Formula & Space group & Method & Result \\
\hline
B1 CdTe & - & RPBE & volume of the conventional unit cell (8 atoms) 242.1 Å³ \\
TiCr2MnO8 & Cm & r²SCAN+rVV10 & volume of the conventional unit cell 264.0 Å³; number of formula units Z 2 \\
monoclinic InGaO3 & - & MACE-MPA-0 (machine-learned potential) & volume of the conventional unit cell 257.2 Å³; number of atoms in the cell 20 \\
Cs2AgRhF6 & Fm-3m, #225 & DFT-PBEsol & volume of the conventional unit cell (Z = 4) 679.4 Å³ \\
FePd2O6 & P3, #143 & r²SCAN+U & volume of the conventional unit cell (Z = 2) 186.1 Å³ \\
LiMg2AgAs2 & I-42d & r²SCAN+rVV10 & volume of the conventional unit cell 475.4 Å³; number of formula units Z 4 \\
In8P5As3 & Pm, #6 & GFN1-xTB (tight binding) & volume of the conventional unit cell 433.4 Å³; number of formula units Z 1; volume per atom 27.09 Å³ \\
Rh5Bi8 & P-1, #2 & DFT (r2SCAN) & volume of the conventional unit cell 315.8 Å³; number of atoms in the cell 13; volume per atom 24.29 Å³ \\